According to PBE, LiV2B6 (space group P6/mmm) has a net magnetic moment of 0.00 μB/atom.

At the r2SCAN level, L12 NbIr₃ shows a density of states within about 0.2 eV of the Fermi level of 0.344 states/eV per atom, a mean Fermi velocity of 6.563 10⁵ m/s, a Drude plasma energy (mean over directions) of 5.525 eV and a resistivity times mean free path, ρλ (mean over directions) of 12.76 10⁻¹⁶ Ω m².

According to PET-MAD-S 1.6 (machine-learned potential), ScInN2 (space group P4/mmm) has a lowest optical phonon at the zone centre (negative if imaginary) of 169.3 cm⁻¹.

According to PBEsol, Ba3PbSe4 (space group Pm-3m) has a mean electronic relative permittivity of 7.869, a long-wavelength refractive index (mean over directions) of 2.805 and a birefringence (extraordinary less ordinary index) of 0.000.

At the r2SCAN level, B33 ZrCu shows a formation energy of -0.13 eV/atom.

At the PBE+D4 level, rhombohedral LiNO₃ (space group R3̄c) ((0001) plane strained biaxially by +1.6%) shows a volume of 10.1 Å³/atom.

At the LDA level, LaBi3 (space group Pm-3m) (remark: doubtful) shows a mean Fermi velocity of 8.199 10⁵ m/s.

At the r2SCAN level, orthorhombic NaTiCl₄ (space group Fmmm) shows a largest atomic moment of 0.79 μB, a magnetisation of 0.00 T and a lead of parallel spins over the best other order of -14 meV per magnetic atom.

According to r2SCAN+U, CrRuO4 (space group P21/c) has a density of 5.86 g/cm³ and a states at Fermi level of 0.15 per eV per atom.

At the PBE+D3(BJ) level, a 2D sheet of triclinic Re₃Te₂Se₂Br (space group P1̄) (thickness of 2 layers) shows a cleavage energy of 0.42 J/m2.

According to HSE (33% exact exchange) defect energies in mass action, MgTe, doped with 10^17.62 cm⁻³ Li, grown at 1000 °C with anion share 0.95 has a log10 of the holes per cm³ of 15.29.

At the r2SCAN level, tetragonal GdLu₂AlC (space group P4/mmm) shows a bulk modulus of 88 GPa.

According to r2SCAN, GaNbO3 (space group R-3) has a calculated least direct gap of 1.87 eV.

According to r2SCAN+U, Co2CrAsO6 (space group R3) has a largest atomic moment of 2.56 μB and a lead of parallel spins over the best other order of -14.6 meV per magnetic atom.

According to r2SCAN, CrVO3(AsO4) (space group P1) has a density of 3.93 g/cm³, an energy above competing phases of 53 meV/atom and a cohesive energy of 5.00 eV/atom.

According to r2SCAN+U, rhombohedral MoBO₃ (space group R3̄c) has a density of 5.05 g/cm³ and an energy above competing phases of -105 meV/atom.